formula & space group & method & remark & magnetic moment [μB per formula unit] \\
\hline
Na3AlBr6 & R3 & r2SCAN+rVV10 & - & 0.00 \\
In5As3S3 & Pmm2 & r2SCAN+rVV10 & - & 0.00 \\
NaLuSe2 & R-3m & HSE & - & 0.00 \\
LiRuIn2 & Fm-3m & GGA-PBE & - & 0.00 \\
LaTiN2 & P4/nmm & r²SCAN & - & 0.00 \\
Mg2IrH3 & Cmmm & r²SCAN & - & 0.00 \\
LaZn2Ga2 & I4/mmm & r²SCAN & - & 0.00 \\
TlAl7W12O48 & P1 & r²SCAN & - & 0.00 \\
Cu2Au2O3 & I41/amd & r2SCAN+rVV10 & - & 0.00 \\
NaMnTe2 & Pc & r²SCAN & - & 0.00 \\
CsNi2CoO6 & P-31m & r2SCAN+U & - & 0.00 \\
PuSb & Fm-3m & r²SCAN & other calculations of this phase find no net moment & 5.01 \\
MnCoIn2 & P4/mmm & DFT-LDA & another spin order may be lower & 4.21 \\
V8Mo & I4/mmm & r²SCAN & - & 0.00 \\
NaTiSiSb & P4/nmm & r2SCAN+rVV10 & - & 0.00 \\
Li2MnTi3O8 & R-3m & PBE+U & - & 0.00 \\
HfPd2Au3 & C2/m & r²SCAN & - & 0.00 \\
Ta2AsTe & P-6m2 & r²SCAN & - & 0.00 \\
SbTe & Pm & r2SCAN+rVV10 & - & 0.00 \\
Y14H3O14F11 & R3 & r²SCAN & - & 0.00 \\
LiNbO3-type FeScO3 & R3c & r²SCAN & - & 0.00 \\
Ta3FeS6 & P6322 & AM05 & - & 0.39 \\
MnFeNi2 & Pmmm & GGA-PBEsol & another spin order may be lower & 7.45 \\
GdCuO2 & P63/mmc & r²SCAN & - & 0.00 \\
Ce2GdSi2 & P4/mbm & r²SCAN & the magnetic order is undecided & 10.22 \\
La3V4O12 & Pmmm & GGA-PBE & - & 0.00 \\
CaN2 & C2/c & r2SCAN+rVV10 & - & 0.00 \\
PtGeP2 & Pbcn & r2SCANh & - & 0.00 \\
tetragonal KO2 & I4/mmm & MS2 & in its own antiferromagnetic order & 0.00 \\
Sr4Ti3VN8 & P4mm & r²SCAN & - & 0.00 \\
BiNbO4 & Pnc2 & r²SCAN & - & 0.00 \\
HgMnFeO4 & Pc & PBE+U & - & 0.00 \\